Compound; Symmetry; System; Theory; Remark; Result; expt.
Bi1 O5 Pb1 V1; C2/m, #12; (11-1) surface plane, top layer Pb, then O, from the bulk band edges; DFT (r2SCAN); -; surface electron affinity 2.85 eV; -
Al1 Bi1 O6 Rh1; P-31c, #163; absolute temperature 300 K; DFT (r2SCAN); -; "frequency below which heat is carried in 100 nm grains (50%) 88 cm-1; frequency below which heat is carried in 100 nm grains (90%) 232 cm-1"; -
Bi1 Mg1 Rh2; I4/mmm, #139; -; DFT (r2SCAN); -; "width of hyperbolic range 0.00 eV; mean interband ε2 from 800 to 2500 nm 26"; -
β-PbF₂(110)/tetragonal CdSnAs₂(110) interface; -; -; r2SCAN+rVV10 with HSE06 band edges; -; "valence offset (film less substrate) -2.89 eV; conduction offset (film less substrate) 2.35 eV"; -
Rh7 Ti1; Fm-3m, #225; -; r2SCAN+rVV10; -; density of states within about 0.2 eV of the Fermi level 0.821 states/eV per atom; -
Cs3 Fe1 O3; P2₁/c, #14; -; DFT (r2SCAN); -; "free path beyond which half of the heat is carried at 300 K by the Boltzmann equation in r2SCAN 3.4 nm; share of the heat-carrying phonons' scattering that is by four-phonon collisions at 300 K by the Boltzmann equation in r2SCAN 17.6 %"; -
Hf2ZnB2; Cmmm; -; DFT (r2SCAN); -; "absorption of a small sphere in water (400 to 700 nm) 12 μm²/μm³; absorption of a small sphere in water (700 to 1350 nm) 5.7 μm²/μm³"; -
Ba3 Mg1 O9 Ta2; P-3m1, #164; -; hybrid DFT (HSE06); -; "electronic permittivity 4.06; refractive index 2.02; birefringence 0.020; reflectance below the gap 0.113; electronic polarisability 24.8 Å³ per formula unit"; -
quadruple perovskite YCu₃Fe₄O₁₂; Im-3, #204; -; r2SCAN+U; -; "bulk over shear modulus 2.07; longitudinal sound speed 7.75 km/s; transverse sound speed 4.20 km/s; mean sound speed 4.69 km/s; Debye temperature 648 K; minimum lattice thermal conductivity 1.9 W/(m K)"; -
C2/c Ta2O5(100) on monolayer MoS2; -; -; r2SCAN+rVV10; "an idealized interface; this method failed its lab check"; "inverse interface capacitance with relaxed ions 8.5 m²/F; added equivalent oxide thickness with relaxed ions 2.9 Å"; -
Al1 Mo1 O8 Sr4; Cmmm, #65; V(O)⁰ defect, Wyckoff 4i, x = 0, y = 0.15, z = 0, oxygen-rich growth; r2SCAN+U; -; formation energy 4.23 eV; -
beta-Si3N4; P63/m; C on N's site next to C on Si's site; hybrid DFT (HSE06); -; "transition level above valence band (0/-1) 2.24 eV; transition level below conduction band (0/-1) 3.54 eV; transition level above valence band (-1/-3) 4.71 eV; transition level below conduction band (-1/-3) 1.06 eV"; -
As1 B3 O6; C2, #5; -; DFT (r2SCAN); -; "bulk over shear modulus 1.49; longitudinal sound speed 5.93 km/s; transverse sound speed 3.53 km/s; mean sound speed 3.91 km/s; Debye temperature 527 K; minimum lattice thermal conductivity 1.5 W/(m K)"; -
B1 Co2; I4/mcm, #140; +0.5% strain applied along the [110] axis; hybrid DFT (HSE06); doubtful: the cells may differ in a second way, such as a distortion that only some of them made, so their differences needn't come from the stated change; net magnetic moment 0.98 μB/atom; unstrained B1 Co2 (Al2Cu type, I4/mcm): saturation moment per atom = 0.507 μB (bulk magnetic measurements)
Ir1 Si3 Sr2; Fmmm, #69; (001) surface plane, top layer 2 Sr, then 2 Si; DFT (r2SCAN); -; work function 2.20 eV; -
Ca1 N1 P1; P2₁/m, #11; -; hybrid DFT (HSE06); -; lowest optical phonon at the zone centre (negative if imaginary) 111.1 cm⁻¹; -
La3 Ni1 Pd2; P2₁/m, #11; -; DFT (r2SCAN); -; "field gradient Vzz (Ni) 2.60 ×10²¹ V/m²; field gradient's asymmetry (Ni) 0.02; quadrupole coupling size (Ni) 10.2 MHz; highest NQR line (Ni) 5.10 MHz"; -
Hf2 Se10 V2 Zr1; C2/m, #12; sheet, 2 monolayers; DFT-LDA; -; "density of states within about 0.2 eV of the Fermi level 0.577 states/eV per atom; largest spin moment on one atom 1.312 μB"; -
As2 Cu1 La2 O2 Rh1; P-4m2, #115; -; DFT (r2SCAN); -; "quadrupole coupling size (As) 14.4 MHz; highest NQR line (As) 7.22 MHz"; -
interface between CoSi₂ and GaN(10-10); -; -; r2SCAN with HSE06 band edges; this method failed its lab check; "electron barrier 0.80 eV; hole barrier 2.35 eV"; -
B3 Ba4 N6 Na1; Im-3m, #229; -; hybrid DFT (HSE06); -; "electronic permittivity 3.89; refractive index 1.97; birefringence 0.000; reflectance below the gap 0.107; electronic polarisability 29.0 Å³ per formula unit"; -
Al1 Ba2 Nb1 O6; Fm-3m, #225; Si(Al) defect; r2SCAN with HSE06 band edges; further charges may be stable; transition level above valence band (+1/0) 3.87 eV; -
Hf3 N1; P6₃/mmc, #194; -; DFT (r2SCAN); -; net magnetic moment 0.00 μB/atom; -
NiAl(110)/Nb₂C(01−12) (anti-CdI2 structure) stack; -; -; r2SCAN+rVV10; -; "work of separation 3.10 J/m²; work of adhesion (at most twice the metal's surface energy) 3.10 J/m²; contact angle 57 degrees; spacing 1.87 Å"; -